Simulation summary

ordered In₀.₅Al₀.₅SiS₃ [#140]; derived from the RPA on formation and cohesion (on r²SCAN's orbitals); RPA formation energy per S atom: -1.46 eV